Calculations on Ca4RhIn3 (space group #25) with r2SCAN yield a volume of the conventional unit cell (Z = 1) of 227.2 Å³. Calculations on La2Y2PSbBi2 (space group #10) with r2SCAN yield a conventional cell volume (8 atoms) of 252.4 Å³. Calculations on RuH (space group Fm-3m) with r2SCAN yield a conventional cell volume (Z = 4) of 62.56 Å³. Calculations on ScZn2SbO6 (space group #225) with PBEsol yield a volume of the unit cell (40 atoms) of 489.0 Å³. Calculations on Pd2TiIn (space group #225) with vdW-DF2 yield a unit cell volume (Z = 4) of 291.5 Å³. Calculations on Hg4TeS3 (space group #215) with PBEsol yield a unit cell volume of 221.3 Å³ and a number of formula units Z of 1. With r2SCAN, we obtain for Sr3CaMg2Se6 (space group #5) a unit cell volume (24 atoms) of 640.8 Å³. Calculations on ZrCo3B2 (space group R-3m) with r2SCAN yield a volume of the unit cell (hexagonal axes, Z = 9) of 542.2 Å³.